{"formula": "Zr3GeO8", "sg": "Pmmm", "xc": "PBEsol", "volume of the unit cell [Å³]": 145.0, "number of formula units Z": 1}
{"formula": "GaAl2Ir2La2", "sg": "C2/m", "xc": "optB88-vdW", "volume of the unit cell (14 atoms) [Å³]": 298.7}
{"formula": "Al10Mn", "sg": "Fd-3m", "xc": "r2SCAN", "volume of the unit cell [Å³]": 2904, "number of formula units Z": 16, "volume per atom [Å³]": 16.50}
{"formula": "Rb2NaCaF6", "sg": "Fm-3m", "xc": "PET-MAD-S 1.6 (machine-learned potential)", "volume of the unit cell [Å³]": 692.1, "number of formula units Z": 4, "volume per atom [Å³]": 17.30}
{"formula": "ordered Hg0.5Zn0.5S0.75Se0.25", "sg": "P3m1", "xc": "PET-OMat-S (machine-learned potential)", "volume of the unit cell [Å³]": 388.9, "number of atoms in the cell": 16}
{"formula": "potassium hexafluorostannate(IV) (K2SnF6)", "sg": "P-3m1", "xc": "CHGNet 0.3.0 (machine-learned potential)", "volume of the unit cell (Z = 1) [Å³]": 151.3}
{"formula": "InFeCdS4", "sg": "P3m1", "xc": "r2SCAN", "volume of the unit cell [Å³]": 152.2, "number of atoms in the cell": 7}
{"formula": "In", "sg": "Cmcm", "xc": "vdW-DF-C09", "volume of the unit cell (4 atoms) [Å³]": 106.6}